We ran r²SCAN on La2Pd2Zn15 [R-3m] and found that its mean Bader basin volume V_Bader of La is 22.1 Å3, its mean Bader basin volume V_Bader of Pd is 18.6 Å3 and its mean Bader basin volume V_Bader of Zn is 15.3 Å3. We ran r2SCAN+rVV10 on C6H11O5N [P1] and found that its mean Bader basin volume V_Bader of C is 6.3 Å3, its mean Bader basin volume V_Bader of H is 4.1 Å3, its mean Bader basin volume V_Bader of O is 16.3 Å3 and its mean Bader basin volume V_Bader of N is 10.7 Å3. When monoclinic intermetallic V4W4Mo5 [C2/m] is calculated with r²SCAN, the mean Bader basin volume V_Bader of V is 11.2 Å3, the mean Bader basin volume V_Bader of W is 17.7 Å3 and the mean Bader basin volume V_Bader of Mo is 15.8 Å3. We ran r²SCAN on La2RhSi3 [Fmmm] and found that its mean Bader basin volume V_Bader of La is 21.9 Å3, its mean Bader basin volume V_Bader of Rh is 23.8 Å3 and its mean Bader basin volume V_Bader of Si is 21.0 Å3.